Simulation summary

compound & symmetry & case & functional & remark & result \\
\hline
monoclinic Ag$_{3}$SF & C2/m & - & DFT (r2SCAN) & - & single-crystal elastic constant C44 7.9 GPa; single-crystal elastic constant C55 17.5 GPa; single-crystal elastic constant C66 4.3 GPa; single-crystal elastic constant C15 -18.7 GPa; single-crystal elastic constant C25 -10.7 GPa; single-crystal elastic constant C35 -10.9 GPa \\
Cl6 F2 Ir1 & P2$_1$/c & - & r²SCAN+rVV10 & - & average atomic basin volume of iridium from Bader analysis 13.2 Å³; average atomic basin volume of chlorine from Bader analysis 24.6 Å³; average atomic basin volume of fluorine from Bader analysis 15.9 Å³ \\
Mo(100) (Im-3m)/RbLaS₂(10-14) (R-3m) stack & - & - & r²SCAN+rVV10 & this method failed a lab check: work of separation & work of separation 1.50 J/m² \\
monoclinic Y$_{4}$Te$_{3}$S$_{4}$ & C2/m & p-type carriers & HSE06+SOC & - & Seebeck coefficient S at T = 600 K and doping concentration 1e+18 cm⁻³ 671 uV/K; Seebeck coefficient S at T = 600 K and doping concentration 1e+19 cm⁻³ 473 uV/K; Seebeck coefficient S at T = 600 K and doping concentration 1e+20 cm⁻³ 277 uV/K; Seebeck coefficient S at T = 600 K and doping concentration 1e+21 cm⁻³ 95 uV/K \\
orthorhombic FeNi$_{4}$Pt & Amm2 & - & GAM & - & calculated E$_{g}$ 0.00 eV \\
monoclinic CsSrVO$_{4}$ & P2$_{1}$/m & - & DFT (r2SCAN) & elastically unstable & single-crystal elastic constant C11 75.2 GPa; single-crystal elastic constant C12 14.5 GPa; single-crystal elastic constant C13 16.5 GPa; single-crystal elastic constant C22 41.1 GPa; single-crystal elastic constant C23 15.6 GPa; single-crystal elastic constant C33 46.1 GPa \\
orthorhombic Na$_{3}$AlAs$_{2}$ & Ibam & - & r²SCAN+SOC & - & ratio of a-axis electrical conductivity to relaxation time at 900 K without doping 0.0010 ×10¹⁸ per Ω m s; intrinsic b-axis conductivity per unit relaxation time (σ$_{b}$/τ) at T = 900 K 0.00073 ×10¹⁸ per Ω m s; conductivity-to-relaxation-time ratio (undoped, c direction, 900 K) 0.0015 ×10¹⁸ per Ω m s \\
monoclinic In$_{2}$Te & C2/m & - & DFT-PBEsol & - & lowest ω$_{opt}$(Γ) (< 0 if imaginary) 14.68 1/cm \\
hexagonal LiCaP & P6$_{3}$/mmc & - & hybrid DFT (HSE06) & - & calculated minimum vertical band gap 2.420 eV \\
tetragonal CaAg$_{2}$SbS$_{4}$ & I$\bar{4}$m2 & - & DFT (r2SCAN) & - & ħω_p (intraband, unscreened) 3.41 eV; minimum unscreened plasma energy over polarizations 1.86 eV; lowest plasmon frequency 17.00 eV; fraction of incident sunlight absorbed by an opaque specimen 60 %; VLT (10 nm film) 59 %; spectral width of the hyperbolic regime 0.01 eV \\
CoRu2Ni2 & I4mm & - & hybrid DFT (HSE06) & - & calculated E$_{g}$ 0.00 eV \\
cubic TiRuIrGa & F$\bar{4}$3m & at 300 kelvin & DFT (r2SCAN) & - & frequency below which phonons contribute 50% of κ$_{L}$ 93 1/cm; frequency below which phonons contribute 90% of κ$_{L}$ 197 1/cm \\
monoclinic ZrO$_{2}$ & P2$_{1}$/c & Y$_\text{Zr}$–Cl$_\text{O}$ complex & hybrid DFT (HSE06) & - & E$_{b}$ (positive means attraction) for Cl$_\text{O}^{•}$ + Y$_\text{Zr}$′ → (Cl$_\text{O}$–Y$_\text{Zr}$)$^{×}$ 0.48 eV; E$_{b}$ (positive means attraction) for Cl$_\text{O}^{×}$ + Y$_\text{Zr}$′ → (Cl$_\text{O}$–Y$_\text{Zr}$)′ 0.40 eV \\
monoclinic Al$_{2}$CrO$_{5}$ & C2/c & - & r²SCAN+U & - & single-crystal elastic constant C44 140 GPa; single-crystal elastic constant C55 137 GPa; single-crystal elastic constant C66 128 GPa; single-crystal elastic constant C15 37.6 GPa; single-crystal elastic constant C25 7.3 GPa; single-crystal elastic constant C35 1.6 GPa \\
orthorhombic Tl$_{3}$VO$_{4}$ & Imm2 & - & DFT (r2SCAN) & - & enthalpy of formation -1.68 eV per atom \\
orthorhombic InGa$_{2}$N$_{3}$ & Cmc2$_{1}$ & V$_\text{In}$ & hybrid DFT (HSE06) & further charges may be stable & transition level ε(+1/+3) measured from the VBM 0.78 eV; transition level ε(+1/+3) measured down from the CBM 1.38 eV; transition level ε(0/+1) measured from the VBM 0.81 eV; transition level ε(0/+1) measured down from the CBM 1.35 eV; transition level ε(-1/0) measured from the VBM 1.25 eV; transition level ε(-1/0) measured down from the CBM 0.92 eV \\
orthorhombic Ru$_{4}$Al$_{3}$P & Pmmm & - & DFT (r2SCAN) & - & electric field gradient (EFG) V$_{zz}$ at phosphorus nuclei -3.08 ×10²¹ V/m²; η of the EFG at P 0.76 \\
Pt5GeAs & P4/mmm & - & DFT (r2SCAN) & metallic, and in good metals electrons carry most of the heat & Pugh ratio (K/G) 10.4; longitudinal elastic wave velocity (v$_{l}$) 3.69 km s⁻¹; transverse acoustic velocity 1.08 km s⁻¹; mean sound speed 1.23 km s⁻¹; Debye temperature θ$_{D}$ 145 K; κ$_{min}$ 0.51 W/mK \\
rhombohedral NaBa$_{3}$TaS$_{6}$ & R$\bar{3}$c & - & r²SCAN+rVV10 & - & atomic volume 26.1 Å^3/atom \\
hexagonal close-packed Ru & - & Au$_\text{Ru}$, substituted fraction x = 1/36 & DFT (LDA) & doubtful: it includes the strain energy of another functional's geometry & ΔE$_{sub}$ 1.13 eV \\
orthorhombic CoV$_{2}$O$_{6}$ & Amm2 & - & r²SCAN+U & - & calculated direct gap E$_{g}$^dir 1.84 eV \\
hexagonal Zr(10$\bar{1}$0) grown on tetragonal CaO$_{2}$(001) & - & - & r²SCAN+rVV10 & this method failed a lab check: work of separation & work of separation 11.78 J/m² \\
tetragonal MgCo$_{2}$AsP & I4mm & - & HISS & - & atomic volume 13.1 Å^3/atom \\
orthorhombic KYHgS$_{3}$ & Cmcm & - & r²SCAN+SOC & - & spin-splitting energy ΔE (VB) 0.00 meV; valence-band spin-splitting constant 0.00 eV Å; CB spin splitting 0.00 meV; spin-splitting parameter α of the conduction band 0.00 eV Å \\